Computed values

We ran r²SCAN on LiBa4CuO4(CO3)2 in I-42m and found that its rms displacement of Li along c at 298 K is 0.143 Å, its rms vibrational amplitude of lithium in a direction perpendicular to c at 298 K is 0.221 Å, its rms displacement of Ba along c at 298 K is 0.086 Å, its rms vibrational amplitude of barium in a direction perpendicular to c at 298 K is 0.088 Å, its rms displacement of Cu along c at 298 K is 0.079 Å and its rms vibrational amplitude of copper in a direction perpendicular to c at 298 K is 0.074 Å. We ran r²SCAN on orthorhombic BaCuScS3 in Cmcm, #63 and found that its Sc a-axis RMS displacement at 298 K is 0.086 Å, its b-axis RMS displacement of Sc at 298 K is 0.092 Å, its rms displacement of Sc along c at 298 K is 0.081 Å, its S a-axis RMS displacement at 298 K is 0.085 Å, its b-axis RMS displacement of S at 298 K is 0.088 Å and its rms displacement of S along c at 298 K is 0.084 Å. When monoclinic Mg2HfO4 in C2/m, #12 is calculated with r²SCAN, the O a-axis RMS displacement at 298 K is 0.080 Å, the b-axis RMS displacement of O at 298 K is 0.072 Å and the rms displacement of O along c at 298 K is 0.077 Å. We ran r²SCAN on orthorhombic Li6Sr3Ta2O11 in Pmma, #51 and found that its Ta a-axis RMS displacement at 298 K is 0.062 Å, its b-axis RMS displacement of Ta at 298 K is 0.059 Å, its rms displacement of Ta along c at 298 K is 0.061 Å, its O a-axis RMS displacement at 298 K is 0.087 Å, its b-axis RMS displacement of O at 298 K is 0.083 Å and its rms displacement of O along c at 298 K is 0.086 Å. When trigonal HoCrTeO6 in P-31c, #163 is calculated with r²SCAN+U, the rms displacement of Ho along c at 298 K is 0.059 Å, the rms vibrational amplitude of holmium in a direction perpendicular to c at 298 K is 0.068 Å, the rms displacement of Cr along c at 298 K is 0.067 Å, the rms vibrational amplitude of chromium in a direction perpendicular to c at 298 K is 0.054 Å, the rms displacement of Te along c at 298 K is 0.058 Å and the rms vibrational amplitude of tellurium in a direction perpendicular to c at 298 K is 0.050 Å. We ran r²SCAN on monoclinic Ca2Pd2In in C2/c, #15 and found that its In a-axis RMS displacement at 298 K is 0.100 Å, its b-axis RMS displacement of In at 298 K is 0.103 Å and its rms displacement of In along c at 298 K is 0.090 Å. We ran r²SCAN+U on monoclinic K4Fe2O5 in P2_1/c, #14 and found that its O a-axis RMS displacement at 298 K is 0.115 Å, its b-axis RMS displacement of O at 298 K is 0.109 Å and its rms displacement of O along c at 298 K is 0.108 Å. We ran r²SCAN on tetragonal Th3Ge2 in P4/mbm, #127 and found that its rms displacement of Th along c at 298 K is 0.088 Å, its rms vibrational amplitude of thorium in a direction perpendicular to c at 298 K is 0.076 Å, its rms displacement of Ge along c at 298 K is 0.083 Å and its rms vibrational amplitude of germanium in a direction perpendicular to c at 298 K is 0.082 Å. When monoclinic Cs2GeS4 in C2/m, #12 is calculated with r²SCAN+rVV10, the S a-axis RMS displacement at 298 K is 0.137 Å, the b-axis RMS displacement of S at 298 K is 0.157 Å and the rms displacement of S along c at 298 K is 0.142 Å. When Rb2PtSe2 in Immm is calculated with r²SCAN+rVV10, the Rb a-axis RMS displacement at 298 K is 0.136 Å, the b-axis RMS displacement of Rb at 298 K is 0.145 Å, the rms displacement of Rb along c at 298 K is 0.135 Å, the Pt a-axis RMS displacement at 298 K is 0.077 Å, the b-axis RMS displacement of Pt at 298 K is 0.092 Å and the rms displacement of Pt along c at 298 K is 0.114 Å. We ran r²SCAN on orthorhombic silver tetrafluoroaurate in Fddd, #70 and found that its Ag a-axis RMS displacement at 298 K is 0.107 Å, its b-axis RMS displacement of Ag at 298 K is 0.176 Å, its rms displacement of Ag along c at 298 K is 0.166 Å, its Au a-axis RMS displacement at 298 K is 0.098 Å, its b-axis RMS displacement of Au at 298 K is 0.119 Å and its rms displacement of Au along c at 298 K is 0.120 Å. We ran r²SCAN on CoPt8 in I4/mmm and found that its rms displacement of Co along c at 298 K is 0.076 Å, its rms vibrational amplitude of cobalt in a direction perpendicular to c at 298 K is 0.077 Å, its rms displacement of Pt along c at 298 K is 0.064 Å and its rms vibrational amplitude of platinum in a direction perpendicular to c at 298 K is 0.065 Å. When monoclinic La2OSe2 in P2_1/c, #14 is calculated with r²SCAN, the La a-axis RMS displacement at 298 K is 0.084 Å, the b-axis RMS displacement of La at 298 K is 0.086 Å, the rms displacement of La along c at 298 K is 0.084 Å, the O a-axis RMS displacement at 298 K is 0.093 Å, the b-axis RMS displacement of O at 298 K is 0.095 Å and the rms displacement of O along c at 298 K is 0.094 Å. We ran r²SCAN+rVV10 on monoclinic TeSe2 in C2, #5 and found that its Te a-axis RMS displacement at 298 K is 0.141 Å, its b-axis RMS displacement of Te at 298 K is 0.138 Å, its rms displacement of Te along c at 298 K is 0.119 Å, its Se a-axis RMS displacement at 298 K is 0.158 Å, its b-axis RMS displacement of Se at 298 K is 0.141 Å and its rms displacement of Se along c at 298 K is 0.120 Å. When Ni2CoTeO6 in R3 is calculated with r²SCAN+U, the rms displacement of Ni along c at 298 K is 0.069 Å, the rms vibrational amplitude of nickel in a direction perpendicular to c at 298 K is 0.063 Å, the rms displacement of Co along c at 298 K is 0.079 Å, the rms vibrational amplitude of cobalt in a direction perpendicular to c at 298 K is 0.066 Å, the rms displacement of Te along c at 298 K is 0.054 Å and the rms vibrational amplitude of tellurium in a direction perpendicular to c at 298 K is 0.051 Å. When Ba2CaAl2As4 in C2/m is calculated with r²SCAN+rVV10, the Al a-axis RMS displacement at 298 K is 0.095 Å, the b-axis RMS displacement of Al at 298 K is 0.092 Å, the rms displacement of Al along c at 298 K is 0.101 Å, the As a-axis RMS displacement at 298 K is 0.095 Å, the b-axis RMS displacement of As at 298 K is 0.091 Å and the rms displacement of As along c at 298 K is 0.094 Å.